CaCuAu4Ga2 (No. 166)
functional: DFT (r2SCAN)
permittivity at 633 nm (ε1): -14
permittivity at 633 nm (ε2): 16

Ni6Ge2H (No. 225)
functional: DFT (r2SCAN)
permittivity at 633 nm (ε1): -16
permittivity at 633 nm (ε2): 24